Zn₁₁Eu in I4₁/amd
functional: r²SCAN
volume of the unit cell (48 atoms): 748.8 Å³
volume per atom: 15.60 Å³

AlAu in P6/mmm
functional: r²SCAN
unit cell volume (Z = 3): 115.5 Å³

KF₂ in I4/mmm
functional: PBE0
volume of the conventional unit cell: 105.2 Å³
number of atoms in the cell: 6

t-tellurium
functional: PBE+D3+SOC
conventional cell volume: 101.4 Å³
number of atoms in the cell: 3
volume per atom: 33.79 Å³

Ba2Se3 in I41md
functional: PET-MAD-S 1.6+D3(BJ) (machine-learned potential)
volume of the unit cell: 638.3 Å³
number of formula units Z: 4
volume per atom: 31.91 Å³

Ge₅SnN₈ in R3̄m
functional: PBEsol
cell volume (hexagonal axes): 441.3 Å³
number of atoms in the cell: 42

Mg₃Ge₂ in P4₃2₁2
functional: r²SCAN
cell volume V: 392.7 Å³
number of atoms in the cell: 20
volume per atom: 19.64 Å³

LaHTe in P6̄m2
functional: r²SCAN
cell volume V (3 atoms): 69.33 Å³

NiPdCo₂Ru₄ in Amm2
functional: HSE06
remark: doubtful
unit-cell volume: 213.2 Å³
number of atoms in the cell: 16
volume per atom: 13.32 Å³

Ba16GdSc15O40 in Pm
functional: r²SCAN
unit cell volume: 1150 Å³
number of atoms in the cell: 72
volume per atom: 15.97 Å³

SnInLiO₄ in Imma
functional: r²SCAN
conventional cell volume (Z = 4): 356.4 Å³

Al₃NiIr₂Y₃ in P6̄2m
functional: PBEsol
unit-cell volume: 164.1 Å³
number of formula units Z: 1
volume per atom: 18.24 Å³

KO (dipotassium peroxide) in Cmce
functional: HSE06
cell volume: 305.6 Å³
number of atoms in the cell: 16

Mg₁₀C₉N₁₈BrCl in P2/m
functional: r2SCAN+rVV10
cell volume V (Z = 2): 914.9 Å³
volume per atom: 11.73 Å³

Mn₂As (dimanganese arsenide) in P4/nmm
functional: r²SCAN
volume of the unit cell: 94.14 Å³
number of formula units Z: 2

Al₃RuCr in Pm3̄m
functional: r²SCAN
unit cell volume (15 atoms): 217.1 Å³

Sc₂Ca₃O₆ in I4/mmm
functional: HSE06
cell volume V (22 atoms): 303.7 Å³
volume per atom: 13.81 Å³

CdBa₃O₄ in Amm2
functional: PBEsol
cell volume V (16 atoms): 313.0 Å³

Al₅N₄As in Imm2
functional: r2SCAN+rVV10
volume of the conventional unit cell (Z = 2): 241.5 Å³

Zr2NbAl9 in C2/m
functional: r²SCAN
unit-cell volume: 403.8 Å³
number of formula units Z: 2

AlAs (aluminium arsenide)
functional: rev-vdW-DF2
unit-cell volume (8 atoms): 186.3 Å³
volume per atom: 23.28 Å³

MnP-type platinum monogermanide in Pnma
functional: MACE-MPA-0 (machine-learned potential)
volume of the unit cell: 134.2 Å³
number of atoms in the cell: 8

open-framework elemental silicon (Si24)
functional: modified Tersoff (force field)
unit-cell volume (24 atoms): 525.4 Å³

NbFePbBaO₆ in Aem2
functional: r2SCAN+U
unit-cell volume (Z = 4): 530.0 Å³

MgSrBaTeO₆ in F4̄3m
functional: PBEsol
cell volume V: 514.9 Å³
number of formula units Z: 4

BiFeO₃ (BFO) in R3m
functional: PBEsol
conventional cell volume (hexagonal axes, Z = 3): 175.3 Å³

ZrTi3C4 in Pm-3m
functional: PBE
cell volume: 87.70 Å³
number of formula units Z: 1

C₆H₈Br₂N₂Ni in P2/c
functional: r2SCAN+rVV10
cell volume V: 448.7 Å³
number of atoms in the cell: 38

PbZrO₃ (lead zirconium oxide) in P4mm
functional: SevenNet-l3i5+D3(BJ) (machine-learned potential)
unit cell volume (Z = 1): 74.39 Å³

CaSr₅ in P6̄2m
functional: r²SCAN
cell volume V: 327.1 Å³
number of formula units Z: 1

Sn₃AuLa₅ in P6₃/mcm
functional: r²SCAN
unit cell volume: 574.7 Å³
number of atoms in the cell: 18
volume per atom: 31.93 Å³

enargite-type Cu₃SbS₄
functional: r²SCAN
volume of the conventional unit cell (Z = 2): 309.6 Å³
volume per atom: 19.35 Å³